First-principles data

Within r2SCAN+rVV10, Rb2Tm2NpSe6 [C2/m] is found to have a formation energy from the elements of -1.92 eV atom⁻¹. Tl3AgMn2Br9 [P-3m1] was studied in r2SCAN+U+rVV10, where its formation energy from the elements equals -0.93 eV atom⁻¹. Within mBEEF, Y2Ni8SnGe [Immm] is found to have a formation energy from the elements of -0.48 eV atom⁻¹. Pt2Au [Immm] was studied in rMS-RPBEl (remark: doubtful: it includes the strain energy of another functional's geometry), where its formation energy from the elements equals 0.10 eV atom⁻¹. La2Pt6SiSb [Pmmn] was studied in r²SCAN, where its formation energy from the elements equals -1.04 eV atom⁻¹. ScZrN [P3m1] was studied in HSE06, where its formation energy from the elements equals -1.31 eV atom⁻¹. Within r²SCAN, Ba2PdPt3 [R-3m] is found to have a formation energy from the elements of -0.82 eV atom⁻¹. Within HSE06, cubic CeO2 is found to have a formation energy from the elements of -3.47 eV atom⁻¹. In experiments on it, the formation enthalpy is -1090.3 kJ/mol (fluorite, 298.15 K).